First-principles data

compound & symmetry & functional & remark & result \\
\hline
spinel Sn3N4 & - & DFT-r2SCAN & - & cell volume (Z = 8) 739.8 Å³ \\
ScPb & Pnma & DFT-PBEsol & - & volume of the unit cell (8 atoms) 196.2 Å³ \\
Al4NiPtRu2 & P4/mmm & DFT-PBEsol & - & conventional cell volume (Z = 1) 104.9 Å³ \\
Tl27Rb14Cs & P-62m & DFT-r2SCAN & - & volume of the unit cell 1683 Å³; number of formula units Z 1 \\
ZnLa2O2 & I4/mmm & PET-OMat-S (machine-learned potential) & - & unit-cell volume (10 atoms) 222.3 Å³; volume per atom 22.23 Å³ \\
Nb3ScH8 & Pm-3m & DFT-r2SCAN & - & unit cell volume 96.60 Å³; number of atoms in the cell 12; volume per atom 8.050 Å³ \\
SnIr2 & Pnma & DFT-PBEsol & - & unit cell volume (Z = 4) 190.3 Å³; volume per atom 15.86 Å³ \\
LaSbTe & Pnma & r2SCAN+rVV10 & - & volume of the unit cell 375.4 Å³; number of atoms in the cell 12 \\
SnFCl & P4/nmm & SevenNet-l3i5 (machine-learned potential) & - & cell volume V (Z = 2) 123.1 Å³ \\
W13Ta3 & Amm2 & DFT-r2SCAN & - & volume of the conventional unit cell 521.3 Å³; number of formula units Z 2 \\
AlSc2 & P6_3/mmc & DFT-PBEsol & - & unit-cell volume 124.0 Å³; number of atoms in the cell 6 \\
NiCu35Ge4 & Pmm2 & DFT-PBEsol & - & unit cell volume (Z = 1) 466.4 Å³ \\
Ca2TeCl2 & P-3m1 & rev-vdW-DF2 & - & conventional cell volume (Z = 1) 138.4 Å³; volume per atom 27.67 Å³ \\
PtMnSe4 & P2/m & SCAN+rVV10 & - & unit cell volume (6 atoms) 127.1 Å³ \\
Al2ZnSiO6 & P-3m1 & MACE-MPA-0+D3(BJ) (machine-learned potential) & - & volume of the unit cell 101.6 Å³; number of atoms in the cell 10; volume per atom 10.16 Å³ \\
MgZnO2 & P3m1 & SevenNet-0+D3(BJ) (machine-learned potential) & - & cell volume 48.08 Å³; number of formula units Z 1 \\
ZnCdPN3 & Cc & HSEsol & - & unit-cell volume 269.5 Å³; number of formula units Z 4; volume per atom 11.23 Å³ \\
SbGaO2S & P4mm & DFT (LDA) & - & conventional cell volume 76.22 Å³; number of formula units Z 1 \\
Mo9Co7N16 & P-3m1 & DFT-r2SCAN & - & conventional cell volume 307.5 Å³; number of formula units Z 1; volume per atom 9.610 Å³ \\
SnFe3S2 & P6_3/mmc & rVV10 & - & volume of the unit cell (Z = 2) 213.6 Å³ \\
SnPb3 & P6_3/mmc & CHGNet 0.3.0 (machine-learned potential) & doubtful: it relaxed to a cell whose proportions differ from the given one's by over 8% & cell volume V 252.1 Å³; number of formula units Z 2 \\
Sc3As2S & P-3m1 & PET-MAD-S 1.6 (machine-learned potential) & - & unit cell volume (6 atoms) 117.5 Å³; volume per atom 19.58 Å³ \\
Ba2CuScO4 & P4/mmm & r2SCAN+U+rVV10 & - & unit cell volume (Z = 1) 134.4 Å³; volume per atom 16.80 Å³ \\
FeNpB4 & Pbam & DFT-r2SCAN & - & cell volume 233.3 Å³; number of atoms in the cell 24 \\